DFT results

Within PET-OMAD-S (machine-learned potential), La6GeSe5 in C2/m is found to have a cell volume of 667.9 Å³ and a number of atoms in the cell of 24. Within DFT (LDA), LiLaYC3O9F in P3m1 is found to have a cell volume of 168.9 Å³, a number of formula units Z of 1 and a volume per atom of 10.55 Å³. Within optB88-vdW, Ge2STe in P4/mmm is found to have a cell volume of 99.80 Å³ and a number of formula units Z of 1. Within PET-OMAD-S+D3(BJ) (machine-learned potential), MgI2 in P3m1 is found to have a cell volume of 279.2 Å³, a number of atoms in the cell of 9 and a volume per atom of 31.03 Å³. Within PBE+D3(BJ), platinum(IV) sulfide in P-3m1 is found to have a cell volume (3 atoms) of 51.79 Å³. Within DFT-PBEsol, PdAuAl2 in P-3m1 is found to have a cell volume of 68.88 Å³ and a number of atoms in the cell of 4. Within DFT-r2SCAN, Hf4Ti2In3N3 in C2/c is found to have a cell volume of 766.1 Å³ and a number of formula units Z of 4. Within DFT-r2SCAN, MoPt2 in Immm is found to have a cell volume (6 atoms) of 90.66 Å³. Ca2ScNbO6 in P21/c was studied in DFT-r2SCAN, where its cell volume equals 243.6 Å³ and its number of atoms in the cell equals 20. Ba2AgAuPb12 in I4/mmm was studied in DFT-PBEsol, where its cell volume equals 1039 Å³, its number of formula units Z equals 2 and its volume per atom equals 32.48 Å³. Within DFT-r2SCAN, CaAgScS3 in P21/m is found to have a cell volume of 246.5 Å³, a number of atoms in the cell of 12 and a volume per atom of 20.54 Å³. NaIrO3 in Cmcm was studied in r2SCAN+rVV10, where its cell volume (20 atoms) equals 219.4 Å³. Na3ScSb2Te6 in C2/m was studied in r2SCAN+rVV10, where its cell volume (24 atoms) equals 726.5 Å³ and its volume per atom equals 30.27 Å³. CsCuMoSe4 in I-4 was studied in r2SCAN+rVV10, where its cell volume equals 398.2 Å³ and its number of formula units Z equals 2. Ca2AlO3Br in P4/nmm was studied in r2SCAN+rVV10, where its cell volume (Z = 2) equals 203.1 Å³. Within DFT-r2SCAN, LiS8 in C2 is found to have a cell volume of 394.7 Å³ and a number of atoms in the cell of 18. Cu3AgNb4O12 in P1 was studied in DFT-PBEsol, where its cell volume equals 222.9 Å³ and its number of atoms in the cell equals 20. VTe2 in P-3m1 was studied in DFT (LDA) (remark: doubtful), where its cell volume equals 67.92 Å³ and its number of formula units Z equals 1. NaLiMoO4 in Pnma was studied in DFT-r2SCAN, where its cell volume (28 atoms) equals 382.5 Å³. TaVO5 in P21/m was studied in PET-OMAD-S (machine-learned potential), where its cell volume (14 atoms) equals 179.4 Å³ and its volume per atom equals 12.81 Å³. In5Ga3Bi8 in C2/m was studied in HSE12, where its cell volume equals 914.9 Å³ and its number of formula units Z equals 2. Within PET-OMat-S (machine-learned potential), MgZn6S7 in R3m is found to have a cell volume (hexagonal axes) of 865.0 Å³ and a number of formula units Z of 3. Within DFT-r2SCAN, Sr4Pd2Ag5 in P2/m is found to have a cell volume (Z = 1) of 284.1 Å³ and a volume per atom of 25.83 Å³. stannic oxide in P3221 was studied in DFT-PBEsol, where its cell volume equals 148.0 Å³, its number of formula units Z equals 3 and its volume per atom equals 16.45 Å³.